Computed values

RbH3Se2O6 in P212121, orthorhombic by DFT (r2SCAN) -> hole effective mass along the a axis 3.7 m_e, m_h* along b 5.8 m_e
Ca3Te2Se in Immm, orthorhombic, electrons as charge carriers by HSE06 with spin–orbit coupling -> maximum S²σ/τ at 300 K 10 ×10¹⁰ W/(m K² s), maximum S²σ/τ at 600 K 27 ×10¹⁰ W/(m K² s), maximum S²σ/τ at 900 K 46 ×10¹⁰ W/(m K² s)